{"compound": "Li7O2Cl3", "space_group": "I4/mmm", "system": "neutral vacancy on the Li sublattice, Li-rich limit", "method": "DFT (r2SCAN)", "E_form [eV]": 3.91}
{"compound": "MoN", "space_group": "P63/mmc", "system": "neutral Mo vacancy (site 1 of 2), 32-atom cell, N-rich", "method": "PET-OMat-S (machine-learned potential)", "E_form [eV]": -0.27}